First-principles data

## TlEuS₂ (space group No. 166), dilute-limit Sc incorporation
r²SCAN+rVV10 results
remark: it replaces Eu
ΔH_sol at saturation: 0.04 eV
ΔV on adding the solute: -14.0 Å³ per solute atom

## tetragonal WSi₂, dilute-limit V incorporation
r2SCAN results
remark: it replaces W
ΔH_sol at saturation: 0.03 eV
ΔV on adding the solute: -2.5 Å³ per solute atom

## zeta-Fe2N-type W₂C, dilute-limit Te incorporation
r2SCAN results
remark: it replaces W
ΔH_sol at saturation: 5.77 eV
ΔV on adding the solute: 9.0 Å³ per solute atom

## CaIrZn3 (space group P4/nmm), dilute Mn solute
r2SCAN results
remark: it replaces Zn
ΔH_sol at saturation: 0.58 eV
ΔV on adding the solute: 1.3 Å³ per solute atom
magnetic moment of the solute atom: 4.0 Bohr magnetons

## Co₃Ga₂Ge (space group No. 65), dilute-limit As incorporation
r2SCAN results
remark: it replaces Ge
ΔH_sol at saturation: 0.76 eV
ΔV on adding the solute: 1.7 Å³ per solute atom

## YNi₁₂B₆ (space group No. 166), dilute O substituting for B
r2SCAN results
ΔH_sol at saturation: 3.82 eV
ΔV on adding the solute: 1.4 Å³ per solute atom

## Tm₆Cu₁₆Al₇ (space group No. 225), dilute-limit Sn incorporation
r2SCAN results
remark: it replaces Al
ΔH_sol at saturation: 0.62 eV
ΔV on adding the solute: 7.3 Å³ per solute atom

## TaW₃ (space group No. 225), dilute-limit Fe incorporation
r2SCAN results
remark: it replaces W
ΔH_sol at saturation: 0.97 eV
ΔV on adding the solute: -3.1 Å³ per solute atom
magnetic moment of the solute atom: 2.5 Bohr magnetons

## epsilon-Ti₂N, dilute O substituting for N
r2SCAN results
ΔH_sol at saturation: 0.08 eV
ΔV on adding the solute: -0.3 Å³ per solute atom

## η-Mn₃N₂ (space group No. 139), dilute-limit Al incorporation
r2SCAN results
remark: it replaces Mn
ΔH_sol at saturation: 1.23 eV
ΔV on adding the solute: -1.4 Å³ per solute atom

## TaN (space group P-62m), dilute In solute
r2SCAN results
remark: it replaces Ta
ΔH_sol at saturation: 2.64 eV
ΔV on adding the solute: 3.3 Å³ per solute atom

## Mo₂C (space group No. 162), dilute-limit Ag incorporation
r2SCAN results
remark: it replaces Mo
ΔH_sol at saturation: 2.49 eV
ΔV on adding the solute: 3.0 Å³ per solute atom

## Zr₂Fe₃Si (space group No. 194), dilute-limit Se incorporation
r2SCAN results
remark: it replaces Si
ΔH_sol at saturation: 1.68 eV
ΔV on adding the solute: 4.5 Å³ per solute atom

## Ti2GeSi (space group P21/m), dilute B solute on Si's site
r2SCAN results
ΔH_sol at saturation: 1.34 eV
ΔV on adding the solute: -8.3 Å³ per solute atom

## 1T-TiTe₂, dilute-limit Mn incorporation
r²SCAN+rVV10 results
remark: it replaces Ti
ΔH_sol at saturation: 0.24 eV
ΔV on adding the solute: 2.1 Å³ per solute atom
magnetic moment of the solute atom: 3.6 Bohr magnetons

## alpha-WB, dilute La substituting for W
r2SCAN results
ΔH_sol at saturation: 5.51 eV
ΔV on adding the solute: 13.2 Å³ per solute atom

## β-V₂N, dilute B substituting for N
r2SCAN results
ΔH_sol at saturation: 0.95 eV
ΔV on adding the solute: 3.1 Å³ per solute atom

## ThRu₂Si₂ (space group No. 139), dilute-limit P incorporation
r2SCAN results
remark: it replaces Si
ΔH_sol at saturation: -0.13 eV
ΔV on adding the solute: -2.3 Å³ per solute atom

## 1T-VS2 (space group P-3m1), dilute Si solute
r²SCAN+rVV10 results
remark: it replaces V
ΔH_sol at saturation: 0.34 eV
ΔV on adding the solute: 4.6 Å³ per solute atom

## PdIn (space group No. 221), dilute-limit Si incorporation
r2SCAN results
remark: it replaces In
ΔH_sol at saturation: 0.89 eV
ΔV on adding the solute: -4.2 Å³ per solute atom

## Ta₂Ge (space group No. 62), dilute-limit Pd incorporation
r2SCAN results
remark: it replaces Ge
ΔH_sol at saturation: 0.78 eV
ΔV on adding the solute: 2.0 Å³ per solute atom

## eta2-CuAl (space group C2/m), dilute Si solute
r2SCAN results
remark: it replaces Al
ΔH_sol at saturation: 0.45 eV
ΔV on adding the solute: -2.3 Å³ per solute atom

## Ru₅Si₃ (space group No. 55), dilute-limit P incorporation
r2SCAN results
remark: it replaces Si
ΔH_sol at saturation: -0.16 eV
ΔV on adding the solute: -0.3 Å³ per solute atom

## SrSn₃ (space group No. 166), dilute-limit Al incorporation
r2SCAN results
remark: it replaces Sn
ΔH_sol at saturation: 0.51 eV
ΔV on adding the solute: -7.3 Å³ per solute atom

## Yb₃Pd (space group No. 62), dilute-limit Si incorporation
r2SCAN results
remark: it replaces Pd
ΔH_sol at saturation: 0.47 eV
ΔV on adding the solute: 1.4 Å³ per solute atom

## Ca₂RuO₄ (space group No. 14), dilute-limit Sc incorporation
r2SCAN results
remark: it replaces Ru
ΔH_sol at saturation: 0.31 eV
ΔV on adding the solute: 5.5 Å³ per solute atom

## cubic ScB₁₂, dilute-limit Si incorporation
r2SCAN results
remark: it replaces B
ΔH_sol at saturation: 1.51 eV
ΔV on adding the solute: 8.1 Å³ per solute atom
strongest solute–vacancy binding energy among neighboring sites: 1.94 eV

## eta-AuSn₄ (space group No. 68), dilute-limit Ta incorporation
r2SCAN results
remark: it replaces Au
ΔH_sol at saturation: 1.07 eV
ΔV on adding the solute: -1.6 Å³ per solute atom

## Ni₃Rh₃S₈ (space group No. 166), dilute-limit Mn incorporation
r2SCAN results
remark: it replaces Ni
ΔH_sol at saturation: 0.04 eV
ΔV on adding the solute: 3.4 Å³ per solute atom
magnetic moment of the solute atom: 3.3 Bohr magnetons

## La₃In₄Ge (space group No. 140), dilute-limit Ga incorporation
r2SCAN results
remark: it replaces Ge
ΔH_sol at saturation: 0.16 eV
ΔV on adding the solute: 2.6 Å³ per solute atom

## WC-type NbN (space group P-6m2), dilute La solute on Nb's site
r2SCAN results
ΔH_sol at saturation: 4.59 eV
ΔV on adding the solute: 11.4 Å³ per solute atom

## Hf₅TaC₆ (space group No. 12), dilute-limit Pd incorporation
r2SCAN results
remark: it replaces C
ΔH_sol at saturation: 3.63 eV
ΔV on adding the solute: 14.0 Å³ per solute atom